{"formula": "P63/mmc WS2 (0001)/I-42m Cu2WS4 (001)", "xc": "r²SCAN+rVV10 with HSE06 band edges", "valence offset (film less substrate) [eV]": 0.880, "conduction offset (film less substrate) [eV]": 0.0824}
{"formula": "Fm-3m MgS (100)/Aea2 Si2CN4 (100)", "xc": "r²SCAN+rVV10 with HSE06 band edges", "valence offset (film less substrate) [eV]": 0.15, "conduction offset (film less substrate) [eV]": -1.78}
{"formula": "F-43m AlSb (110)/Fm-3m PbS (110), coincidence cell 3", "xc": "r²SCAN+rVV10 with HSE06 band edges", "valence offset (film less substrate) [eV]": 0.500, "conduction offset (film less substrate) [eV]": 1.61}
{"formula": "Pm-3m Rb3AuO (110)/I41/amd HfSiO4 (101)", "xc": "r²SCAN+rVV10 with HSE06 band edges", "valence offset (film less substrate) [eV]": 1.39, "conduction offset (film less substrate) [eV]": -4.92}